Simulation summary

crystal; symmetry; method; result
AlAsTe; P213, No. 198; r2SCAN meta-GGA; "mean atoms-in-molecules (AIM) charge on Al 1.96 e; mean atoms-in-molecules (AIM) charge on As -1.24 e; mean atoms-in-molecules (AIM) charge on Te -0.72 e"
TiSnS3; Pnma, No. 62; r²SCAN+rVV10; "mean atoms-in-molecules (AIM) charge on Ti 1.87 e; mean atoms-in-molecules (AIM) charge on Sn 1.12 e; mean atoms-in-molecules (AIM) charge on S -1.00 e"
Na3CmF8; I4/mmm, No. 139; r2SCAN meta-GGA; "mean atoms-in-molecules (AIM) charge on Na 0.91 e; ⟨q_Bader⟩(Cm) 2.74 e; mean atoms-in-molecules (AIM) charge on F -0.69 e"
Y2Au2Si3; Cmcm, No. 63; r2SCAN meta-GGA; "mean atoms-in-molecules (AIM) charge on Y 1.67 e; mean atoms-in-molecules (AIM) charge on Au -1.00 e; mean atoms-in-molecules (AIM) charge on Si -0.45 e"
MgIr4ZnGa2; P4/mmm, No. 123; r2SCAN meta-GGA; "mean atoms-in-molecules (AIM) charge on Mg 1.63 e; mean atoms-in-molecules (AIM) charge on Ir -0.98 e; mean atoms-in-molecules (AIM) charge on Zn 0.63 e; mean atoms-in-molecules (AIM) charge on Ga 0.83 e"
TlBiMnF6; P-31c; r²SCAN+U; "mean atoms-in-molecules (AIM) charge on Tl 0.91 e; mean atoms-in-molecules (AIM) charge on Bi 2.23 e; mean atoms-in-molecules (AIM) charge on Mn 1.65 e; mean atoms-in-molecules (AIM) charge on F -0.80 e"
CaSiTeO6; P-31c, No. 163; r2SCAN meta-GGA; "mean atoms-in-molecules (AIM) charge on Ca 1.69 e; mean atoms-in-molecules (AIM) charge on Si 3.32 e; mean atoms-in-molecules (AIM) charge on Te 3.45 e; mean atoms-in-molecules (AIM) charge on O -1.41 e"
La3Rh4In4; Immm, No. 71; r2SCAN meta-GGA; "mean atoms-in-molecules (AIM) charge on La 1.45 e; mean atoms-in-molecules (AIM) charge on Rh -1.23 e; mean atoms-in-molecules (AIM) charge on In 0.14 e"